DFT results

GaZn2CuTe4 (I-42m) / r²SCAN+rVV10 / volume of the conventional unit cell: 439.8 Å³ / number of atoms in the cell: 16 / volume per atom: 27.49 Å³
Li8Mn3Ti4O15 (Cmc21) / r²SCAN+U / volume of the conventional unit cell (Z = 4): 1152 Å³ / volume per atom: 9.600 Å³
ZnAu (P213) / DFT (r2SCAN) / volume of the conventional unit cell: 127.0 Å³ / number of atoms in the cell: 8
Rb2NaAgTiTe4 (C222) / LAK / volume of the conventional unit cell: 699.7 Å³ / number of formula units Z: 2
Al3NPAs (P3m1) / r²SCAN+D4 / volume of the conventional unit cell: 104.4 Å³ / number of formula units Z: 1
BiBa6I5 (C2/m) / r²SCAN+rVV10 / volume of the conventional unit cell (Z = 2): 1019 Å³
ordered Sr0.5Ca0.5O2 (C2/m) / DFT (r2SCAN) (remark: doubtful: it relaxed to a cell whose proportions differ from the given one's by over 8%) / volume of the conventional unit cell: 164.5 Å³ / number of atoms in the cell: 12 / volume per atom: 13.71 Å³
PdSi (P4/nmm) / hybrid DFT (HSE06) / volume of the conventional unit cell (4 atoms): 56.22 Å³ / volume per atom: 14.06 Å³
TaTiPb2O6 (P4/mmm) / SCAN+rVV10 / volume of the conventional unit cell: 127.1 Å³ / number of atoms in the cell: 10 / volume per atom: 12.71 Å³
InAgI4 (P2/c) / r²SCAN+rVV10 / volume of the conventional unit cell: 426.1 Å³ / number of atoms in the cell: 12 / volume per atom: 35.51 Å³
ordered Cs0.5Rb0.5Br4 (Pc) / DFT (LDA) / volume of the conventional unit cell: 646.2 Å³ / number of atoms in the cell: 20
In4Al4NAs7 (R3m) / DFT (r2SCAN) / volume of the conventional unit cell (hexagonal axes): 1144 Å³ / number of formula units Z: 3